DFT results

Nb1 Te4 Ti1 in P2/c | r²SCAN+rVV10 (remark: the magnetic order is undecided) | total magnetic moment per formula unit: 0.8 μB
C1 Fe8 N1 in Fm-3m | AM05 (remark: another spin order may be lower) | magnetic moment per formula unit: 18.86 μB
L10 NiPd | r²SCAN | net moment: 1.20 μB/formula unit
Ga2 Ni6 O9 in R-3 | r²SCAN+U | total spin moment: 0.00 μB per formula unit
Au6 In1 Y1 in P4/mmm | PBE | magnetic moment: 0.00 μB/formula unit
Mo1 O8 Sr4 W1 in Cmmm | MS2 (remark: another spin order may be lower) | magnetic moment per formula unit: 2.00 μB
Na2 S3 Ti1 in C2/m | HSE06 | net magnetisation per formula unit: 0.00 μ_B
Bi2 Eu4 O1 in I4/mmm | r²SCAN+rVV10 | magnetic moment: 28.0 μB/formula unit
VNi12CuZn2 in I4/mmm | r²SCAN | total spin moment: 4.22 μB/formula unit
Cr1 La1 Se3 in Pnma | r²SCAN (remark: other calculations of this phase find no net moment) | M$_{tot}$: 3.00 μB per formula unit
Li2MnO2 in P-3m1 | SCAN (remark: other calculations of this phase find no net moment) | magnetic moment: 5.0 μB per formula unit
MnPdHg8 in Pm | r²SCAN | magnetic moment: 0.00 μB/formula unit
L-Mg$_2$NF | r²SCAN | total spin moment: 0.00 μB/formula unit
BaSrCeFeO6 in F-43m | TM | net magnetisation per formula unit: 2.0 μ_B
Ga1 S3 Sc1 in Cmc2$_1$ | r²SCAN | total magnetic moment: 0.00 μB per formula unit
Mn1 Ru2 Sb1 in R-3m | vdW-DF2 | M$_{tot}$: 0.00 μB per formula unit
Bi2 Br1 O4 Pr1 in P4/mmm | r²SCAN (remark: other calculations of this phase find no net moment) | magnetic moment per formula unit: 1.91 μB
Ag1 Au2 Fe4 in Cmmm | PBEsol (remark: another spin order may be lower) | total spin moment: 10.27 μB per formula unit
Co1 Cs2 F6 Li1 in R-3m | PBEsol (remark: another spin order may be lower) | magnetic moment: 4.0 μB per formula unit
Ta1 W5 in Cmmm | revTPSS | total magnetic moment per formula unit: 0.00 μB
Fe4 Pd3 Pt2 in C2/m | PBEsol | magnetic moment: 13.5 μB per formula unit
boron thiophosphate in P-4n2 | r²SCANh | magnetic moment per formula unit: 0.00 μB
F6 Mo1 O2 Sn1 in Amm2 | r²SCAN+U+rVV10 | net magnetisation per formula unit: 0.00 μ_B
Bi2 Ni1 Ti4 in I4/mcm | PBE | magnetic moment: 0.00 μB/formula unit
RuOs3Al12 in P-6m2 | HSE06 | magnetic moment per formula unit: 0.00 μB
Mg3 Na5 O10 Sb2 in P1 | r²SCAN+U | total magnetic moment: 0.00 μB per formula unit
Ca1 Fe1 O12 Si4 Sr2 in C2 | r²SCAN (remark: the magnetic order is undecided) | magnetic moment per formula unit: 4.0 μB
Hf1 La2 O4 in Pnma | r²SCAN | magnetic moment: 0.00 μB per formula unit
Cd2SeBr2 in I-4m2 | HSE06+D3 | total spin moment: 0.00 μB/formula unit
NbFe4Pd in F-43m | PBEsol | net moment: 6.33 μB/formula unit
Ga1 Ge2 Sr5 in I4/mcm | r²SCAN | total spin moment: 0.00 μB/formula unit
V$_6$Ni$_{16}$Si$_7$ G-phase | r²SCAN | magnetic moment: 3.53 μB per formula unit